When ZnLiSr [No. 129] is calculated with hybrid DFT (HSE06) (remark: doubtful: it relaxed to a cell whose proportions differ from the given one's by over 8%), the compression modulus is 21 GPa.
When Be5Au on Si(110) is calculated with DFT (r2SCAN), the interface energy per unit area is 0.96 J m-2.
When CdCaSe2 [No. 115] is calculated with r2SCAN+rVV10, the elastic shear modulus is 6 GPa and the Young's modulus E is 18 GPa.
We ran DFT (r2SCAN) on Ga3Pt2Y2 [No. 12] and found that its N(E) within ~0.2 eV of EF is 0.582 states/eV per atom.